Computed values

## Au2MnAl (space group Fm-3m)
r2SCAN meta-GGA results
calculated density: 12.26 g/cm3
E_compound − E_competing phases: 16 meV per atom
E_coh: 3.79 eV atom⁻¹
DOS(E_F): 0.36 per eV per atom

## NaIn2 (space group Cmcm)
GGA-PBEsol results
calculated density: 5.51 g/cm3
DOS(E_F): 0.23 per eV per atom

## PaCo3B2 (space group P6/mmm)
GGA-PBE results
calculated density: 10.84 g/cm3
E_compound − E_competing phases: -62 meV per atom
E_coh: 6.30 eV atom⁻¹
DOS(E_F): 0.58 per eV per atom

## Rh2IrO6 (space group C2/m)
r2SCAN meta-GGA results
calculated density: 8.32 g/cm3
E_compound − E_competing phases: 60 meV per atom
E_coh: 4.81 eV atom⁻¹
DOS(E_F): 0.45 per eV per atom

## CrNbF6 (space group P-1)
r²SCAN+U results
calculated density: 3.72 g/cm3
E_compound − E_competing phases: 30 meV per atom

## ScAl2 (space group I4_1/amd)
DFT-LDA results
calculated density: 3.18 g/cm3
DOS(E_F): 0.67 per eV per atom
experiment: ScAl2 (Fd-3m): density = 3.017 g/cm³ (X-ray density)

## CaInAlS4 (space group I-4)
r2SCAN meta-GGA results
calculated density: 3.08 g/cm3

## LiMnO2 (space group P2_1/c)
r²SCAN+U results
calculated density: 4.36 g/cm3
experiment: LiMnO2 (orthorhombic, Pmmn): density = 4.2 g/cm³

## KRuIrSb2 (space group P4/nmm)
r2SCAN meta-GGA results
calculated density: 7.49 g/cm3
E_compound − E_competing phases: 89 meV per atom
E_coh: 4.17 eV atom⁻¹
DOS(E_F): 0.38 per eV per atom

## V2O5 (space group I41)
r2SCAN meta-GGA results
calculated density: 1.85 g/cm3
E_compound − E_competing phases: 46 meV per atom
E_coh: 5.78 eV atom⁻¹
experiment: V2O5 (Pmmn): cohesive energy = 5.6292 eV per atom (0 K); V2O5 (orthorhombic, Pmmn): density = 3.36 g/cm³

## L12 TiPt3
r2SCAN meta-GGA results
calculated density: 17.33 g/cm3
DOS(E_F): 0.24 per eV per atom

## RbMnBr3 (space group Cmcm)
r²SCAN+U results
calculated density: 4.18 g/cm3
experiment: RbMnBr3 (CsNiCl3 type, P63/mmc): density = 4 g/cm³ (X-ray diffraction)

## Cs2AgSbF6 (space group Fm-3m)
r2SCAN meta-GGA results
calculated density: 5.09 g/cm3
E_compound − E_competing phases: 118 meV per atom
E_coh: 3.63 eV atom⁻¹

## B3O4F (space group Pc)
r²SCAN+rVV10 results
calculated density: 2.07 g/cm3
E_compound − E_competing phases: 41 meV per atom
E_coh: 6.51 eV atom⁻¹

## rocksalt LuN
r²SCAN+rVV10 results
calculated density: 11.92 g/cm3
E_compound − E_competing phases: -755 meV per atom
E_coh: 6.85 eV atom⁻¹
experiment: density = 11.592 g/cm³ (X-ray)

## MgFeNi2B2 (space group P6_2)
r2SCAN meta-GGA results
calculated density: 6.04 g/cm3
E_compound − E_competing phases: 73 meV per atom
E_coh: 4.94 eV atom⁻¹
DOS(E_F): 0.37 per eV per atom

## TlV5Se8 (space group Cm)
r2SCAN meta-GGA results
calculated density: 6.08 g/cm3
E_compound − E_competing phases: 4 meV per atom
E_coh: 4.21 eV atom⁻¹

## Y4Ga3 (space group P4/mmm)
r2SCAN meta-GGA results
calculated density: 5.29 g/cm3
E_compound − E_competing phases: 117 meV per atom
E_coh: 4.14 eV atom⁻¹
DOS(E_F): 0.51 per eV per atom

## Mn2PtReF12 (space group R-3)
r²SCAN+U results
calculated density: 5.50 g/cm3
E_compound − E_competing phases: 59 meV per atom

## InBi (space group P4/nmm)
GGA-PBEsol results
calculated density: 9.19 g/cm3
DOS(E_F): 0.21 per eV per atom

## Rb3Er(PO4)2 (space group P-3m1)
r2SCAN meta-GGA results
calculated density: 4.53 g/cm3
E_compound − E_competing phases: -35 meV per atom

## PrThAsSe (space group R3m)
r²SCAN+rVV10 results
calculated density: 8.10 g/cm3
E_compound − E_competing phases: 25 meV per atom
DOS(E_F): 0.49 per eV per atom

## KMn2O4 (space group Pm)
r²SCAN+U results
calculated density: 3.72 g/cm3
E_compound − E_competing phases: 43 meV per atom

## GdMg5 (space group F-43m)
r2SCAN meta-GGA results
calculated density: 3.10 g/cm3
E_coh: 2.10 eV atom⁻¹
DOS(E_F): 0.49 per eV per atom